Computed values

## trigonal Ti2CoTe5 [P-31m]
r2SCAN+rVV10 results
volume: 24.4 A^3/atom

## cubic ZnRuFeTa [F-43m]
r2SCAN results
volume: 14.0 A^3/atom